Simulation summary

| Compound | Space group | Method | Unit-cell volume (12 atoms) [Å³] |
|---|---|---|---|
| TaNbO4 | Cmmm | PBEsol+U | 140.0 |